formula	space group	case	functional	remark	result
triclinic LiMoO$_2$	P$\bar{1}$	temperature: 900, bands: hse06, carriers: holes, doping: 19	r2SCAN's bands fitted to HSE06's (with spin-orbit coupling)	-	E$_g$ used (HSE06+SOC) 1.81 eV
Pt2GeSn	Fdd2	-	OFR2	doubtful: it includes the strain energy of another functional's geometry	energy relative to the ordered Pmmn structure 10.99 meV/atom
crystalline MoTiN$_2$/a-ZrO$_2$, with 7 O/nm² at the interface	-	-	r2SCAN	a learned potential made the glass	vacuum work function of the electrode cleaved from the insulator 6.467 eV
tetragonal DyCoGa$_5$	P4/mmm	-	r2SCAN	-	unscreened Drude plasma energy 4.81 eV; minimum unscreened ħω_p over polarizations 3.64 eV; lowest plasmon energy 14.95 eV; solar absorptance α$_s$ (opaque) 42 %; visible transmittance T$_{vis}$ at a film thickness of 10 nm 16 %; hyperbolic spectral bandwidth Δ(ħω) 0.00 eV
sodalite-type Ca$_4$Al$_6$O$_{13}$	-	point defect Al$_{\mathrm{i}}$	r2SCAN with HSE06 band edges	-	no. of unpaired electrons for defect charge +3 0.00; no. of unpaired electrons for defect charge +2 1; no. of unpaired electrons for defect charge +1 0.00
orthorhombic Sr$_3$Mg$_3$Sn$_8$	Immm	-	r2SCAN	-	cell volume per atom 29.2 Å³/atom
LaGa2Ge2	I4/mmm	-	r2SCAN	-	Ga NQCC (absolute value) 20.9 MHz; max. NQR freq. (Ga) 10.4 MHz; main component V$_{zz}$ of the EFG tensor at Ge -10.2 ×10²¹ V/m²; EFG asymmetry (Ge) 0.00; Ge NQCC (absolute value) 48.2 MHz; max. NQR freq. (Ge) 8.03 MHz
triclinic C$_{14}$H$_{17}$BF$_2$N$_4$	P$\bar{1}$	-	r2SCAN+rVV10	-	electron effective mass at 11° from the b axis 3.8 m_0; electron effective mass along a direction 18° from [100] 6.6 m_0; effective mass of electrons at an angle of 12° to [111] 18 m_0
cubic MoMn$_4$Zn	F$\bar{4}$3m	-	r2SCAN	-	volume-normalized absorption cross section of a small nanosphere in water (400–700 nm) 10 μm²/μm³; volume-normalized absorption cross section of a small nanosphere in water (700–1350 nm) 2.8 μm²/μm³
La4IrSeS2	P2/m	-	r2SCAN+rVV10	metallic, and in good metals electrons carry most of the heat	B/G ratio 2.10; longitudinal sound velocity v$_L$ 4.17 km s⁻¹; speed of sound (transverse waves) 2.25 km s⁻¹; mean sound velocity v$_m$ 2.51 km s⁻¹; Debye temperature (Θ$_D$) 250 K; minimum phonon thermal conductivity 0.54 W m-1 K-1
crystalline HfTiC$_2$/a-Al$_2$O$_3$, with 7 O/nm² at the interface	-	-	r2SCAN	a learned potential made the glass; this method failed its lab check	effective work function 3.953 eV
CrB-type ScSi	Cmcm	uniaxially strained by -2% along [010]	GAM	-	DOS within ~0.2 eV of E$_F$ 0.470 states/eV per atom; average Fermi velocity 4.920 10⁵ m/s; E(ε) − E(0) 6.730 meV/atom; longitudinal stress in uniaxial tension (+) or compression (−) -6.228 GPa
monoclinic K$_3$Ce$_2$ScSe$_6$	C2/m	-	r2SCAN+rVV10	-	energy above the hull (EAH) 20 meV/atom; cohesion energy 4.62 eV/atom; volumetric mass density 4.32 g/cm³
cubic AuZn(100) deposited on hexagonal AuSn(0001), lattice match 3	-	-	r2SCAN+rVV10	-	minimum distance across the interface d$_{min}$ 2.50 Å; contact potential across the interface -0.0306 eV
monoclinic ordered Sn$_{0.25}$Ge$_{0.75}$S	Pm	at T = 300 K	r2SCAN+rVV10	-	cubic anharmonic force as a percentage of the harmonic force at classical thermal displacements 19; percent 4-phonon contribution to τ⁻¹ of heat-carrying phonons 8; Wigner coherence term as a percentage of total κ$_L$ 3
triclinic MnVO(PO$_4$)	P$\bar{1}$	-	r2SCAN+U	-	main component V$_{zz}$ of the EFG tensor at Mn -6.30 ×10²¹ V/m²; EFG asymmetry (Mn) 0.79; Mn NQCC (absolute value) 50.3 MHz; max. NQR freq. (Mn) 13.8 MHz; main component V$_{zz}$ of the EFG tensor at V -5.51 ×10²¹ V/m²; EFG asymmetry (V) 0.19